With PBEsol, we obtain for hexagonal YNiSi in P-6m2 a unit-cell volume (Z = 1) of 52.05 Å³.

With TM, we obtain for Hf3NbSn2 in Amm2 a volume of the conventional unit cell of 246.4 Å³ and a number of formula units Z of 2.

With r²SCAN, we obtain for SrTl2 in P63/mmc a volume of the conventional unit cell of 188.6 Å³ and a number of formula units Z of 2.

Calculations on monoclinic HfTiN<sub>2</sub>O in Cc with SevenNet-l3i5 (machine-learned potential) yield a volume of the conventional unit cell (20 atoms) of 233.1 Å³ and a volume per atom of 11.66 Å³.